Computed values

PbCl3 in Pmmn | r²SCAN+rVV10 | lightness in the CIE L*a*b* color space 67 | CIELAB a* -1 | b* coordinate in CIELAB colour space 7 | CIELAB chroma 7
NiRuRh in Imm2 | r2SCAN meta-GGA | lightness in the CIE L*a*b* color space 91 | CIELAB a* 0.00 | b* coordinate in CIELAB colour space 2 | CIELAB chroma 2
LaMg4Cu2 in Cmmm | r2SCAN meta-GGA | lightness in the CIE L*a*b* color space 87 | CIELAB a* -2 | b* coordinate in CIELAB colour space 11 | CIELAB chroma 11
Cu6AlSn in Pmm2 | r2SCAN meta-GGA | lightness in the CIE L*a*b* color space 71 | CIELAB a* 24 | b* coordinate in CIELAB colour space -11 | CIELAB chroma 27
Y2CuSb4 in P-4m2 | r²SCAN+rVV10 | lightness in the CIE L*a*b* color space 72 | CIELAB a* 3 | b* coordinate in CIELAB colour space 2 | CIELAB chroma 3
La4PtIn12 in Im-3m | r2SCAN meta-GGA | lightness in the CIE L*a*b* color space 86 | CIELAB a* 0.00 | b* coordinate in CIELAB colour space 4 | CIELAB chroma 4
Ba4Au in Pm-3m | r2SCAN meta-GGA | lightness in the CIE L*a*b* color space 82 | CIELAB a* 4 | b* coordinate in CIELAB colour space 4 | CIELAB chroma 5
Sr2Pt3 in Cmce | r2SCAN meta-GGA | lightness in the CIE L*a*b* color space 73 | CIELAB a* -2 | b* coordinate in CIELAB colour space 0.00 | CIELAB chroma 2
SrMgCuZn2 in Imm2 | r2SCAN meta-GGA | lightness in the CIE L*a*b* color space 89 | CIELAB a* 2 | b* coordinate in CIELAB colour space 10 | CIELAB chroma 11
B1 HoS | r2SCAN meta-GGA | lightness in the CIE L*a*b* color space 92 | CIELAB a* -5 | b* coordinate in CIELAB colour space 25 | CIELAB chroma 25
1T-CrSe2 | r²SCAN+rVV10 | lightness in the CIE L*a*b* color space 63 | CIELAB a* 0.00 | b* coordinate in CIELAB colour space -6 | CIELAB chroma 6
Sr2Mg6Ge3 in P-62m | r2SCAN meta-GGA | lightness in the CIE L*a*b* color space 75 | CIELAB a* -4 | b* coordinate in CIELAB colour space -2 | CIELAB chroma 4
Hf2TaRu5B2 in P4/mbm | r2SCAN meta-GGA | lightness in the CIE L*a*b* color space 79 | CIELAB a* 0.00 | b* coordinate in CIELAB colour space -1 | CIELAB chroma 1
Ta2NiPd6 in P42/mnm | r2SCAN meta-GGA | lightness in the CIE L*a*b* color space 79 | CIELAB a* 0.00 | b* coordinate in CIELAB colour space -1 | CIELAB chroma 1
YRh in Cmcm | r2SCAN meta-GGA | lightness in the CIE L*a*b* color space 81 | CIELAB a* 0.00 | b* coordinate in CIELAB colour space 2 | CIELAB chroma 2
NiIrZn in I4mm | r2SCAN meta-GGA | lightness in the CIE L*a*b* color space 86 | CIELAB a* -1 | b* coordinate in CIELAB colour space 2 | CIELAB chroma 2